Formula & Space group & Method & Calculated VBM–CBM gap [eV] \\
\hline
Ba2RhGe & #160 & r2SCAN+rVV10 & 0.00 \\